DFT results

| Crystal | Functional | Remark | Result |
|---|---|---|---|
| film of cubic Mo(110) on cubic SrN₂O₆(110) | r2SCAN+rVV10 | this method failed a lab check: work of separation | ideal work of separation (W_sep) 3.21 J m⁻² |
| film of trigonal La₂O₂Se(01-11) on tetragonal SrHCl(001) | r2SCAN+rVV10 | - | ideal work of separation (W_sep) 0.59 J m⁻²; shortest distance across the interface 2.91 Å; interfacial dipole shift -0.64 eV |
| film of tetragonal ZnAl₂Se₄(100) on cubic Cs₂TeBr₆(100) | r2SCAN+rVV10 | - | ideal work of separation (W_sep) 0.10 J m⁻²; shortest distance across the interface 3.62 Å; interfacial dipole shift 0.09 eV |
| Fm-3m Pd(100) on Pmc21 AlInN2(100) [wurtzite (11-20)], fit 3 | r2SCAN+rVV10 | this method failed a lab check: work of separation | ideal work of separation (W_sep) 2.54 J m⁻² |
| P42/mnm RuO2(101) on P6/mmm ThIr5(10-10) | r2SCAN+rVV10 | - | ideal work of separation (W_sep) 3.50 J m⁻²; shortest distance across the interface 2.10 Å; work function difference (RuO₂ minus ThIr₅) 1.87 eV |
| P63/mmc Co(0001) on P6/mmm LaGa2(0001) | r2SCAN+rVV10 | - | ideal work of separation (W_sep) 3.42 J m⁻²; shortest distance across the interface 2.52 Å; work function difference (Co minus LaGa₂) 0.743 eV |
| P63/mmc C(0001) on P4/mcc TaTe4(100) | r2SCAN+rVV10 | - | ideal work of separation (W_sep) 0.27 J m⁻²; shortest distance across the interface 3.54 Å; work function difference (C minus TaTe₄) -0.49 eV |
| R-3m PdCoO2(0001) on Fd-3m Si(100), fit 3 | r2SCAN+rVV10 | this method failed a lab check: work of separation | ideal work of separation (W_sep) 4.35 J m⁻² |
| I-42d ZnSnAs2(110) on Cmcm Sr2Ta2O7(010) | r2SCAN+rVV10 | - | ideal work of separation (W_sep) 0.68 J m⁻²; shortest distance across the interface 2.23 Å; interfacial dipole shift 1.24 eV |
| film of tetragonal AgAlS₂(101) on cubic CdSe(110) | r2SCAN+rVV10 | - | ideal work of separation (W_sep) 0.710 J m⁻²; shortest distance across the interface 2.34 Å; interfacial dipole shift 0.347 eV |
| film of tetragonal CuInSe₂(110) on rhombohedral NaTmS₂(10-14) | r2SCAN+rVV10 | - | ideal work of separation (W_sep) 0.55 J m⁻²; shortest distance across the interface 2.31 Å; interfacial dipole shift 1.17 eV |
| film of rhombohedral AgScO₂(0001) on hexagonal MoSe₂(0001) | r2SCAN+rVV10 | - | ideal work of separation (W_sep) 0.87 J m⁻²; shortest distance across the interface 2.47 Å; interfacial dipole shift -0.20 eV |
| film of hexagonal SrAg₅(0001) on cubic Pd(111) | r2SCAN+rVV10 | - | ideal work of separation (W_sep) 3.19 J m⁻²; shortest distance across the interface 2.73 Å; work function difference (SrAg₅ minus Pd) -1.54 eV |
| film of rhombohedral GeSb₂Te₄(0001) on rhombohedral Bi₂Te₂S(0001) | r2SCAN+rVV10 | - | ideal work of separation (W_sep) 0.318 J m⁻²; shortest distance across the interface 3.91 Å |
| film of rhombohedral AlF₃(01-12) on tetragonal SnO₂(100), fit 2 | r2SCAN+rVV10 | - | ideal work of separation (W_sep) 1.41 J m⁻²; shortest distance across the interface 1.93 Å; interfacial dipole shift 2.01 eV |
| film of cubic RbAu(100) on cubic NiO(100) | r2SCAN+rVV10 | - | ideal work of separation (W_sep) 0.56 J m⁻²; shortest distance across the interface 2.77 Å; interfacial dipole shift 0.02 eV |